crystal  space group  functional  remark  result
CuNiGe3O8  Cm  r2SCAN+rVV10  -  unit-cell volume 263.8 Å³; number of atoms in the cell 26
HfZr5N5  C2/m  r²SCAN  -  unit cell volume (22 atoms) 287.8 Å³
alpha-Mn3O4  -  r²SCAN  -  unit cell volume (Z = 4) 311.4 Å³
NiHg7As8P8  P1  r2SCAN+rVV10  -  unit cell volume (Z = 1) 596.2 Å³; volume per atom 24.84 Å³
C14H15BrO4S  P-1  r2SCAN+rVV10  -  unit cell volume (Z = 2) 699.3 Å³
NiPd2Ag2Al2  I4/mmm  r²SCAN  -  volume of the conventional unit cell (Z = 2) 202.2 Å³
MgSe  R3m  r²SCAN  -  cell volume (hexagonal axes, Z = 9) 473.3 Å³; volume per atom 26.30 Å³
antiferrodistortive SrTiO3  -  rigid-ion Morse (force field)  doubtful  unit cell volume 241.4 Å³; number of atoms in the cell 20; volume per atom 12.07 Å³
Nb2Sn3Ge  Fdd2  GGA-PBEsol  -  unit-cell volume 1001 Å³; number of formula units Z 8
HfSe2IBr  C2  HSE06+D3(BJ)  -  volume of the conventional unit cell 564.1 Å³; number of atoms in the cell 20; volume per atom 28.20 Å³
NaPbScF6  C2/c  r²SCAN  -  unit cell volume 510.8 Å³; number of atoms in the cell 36
Fe7Co3  P3m1  r²SCAN  -  volume of the unit cell 116.2 Å³; number of atoms in the cell 10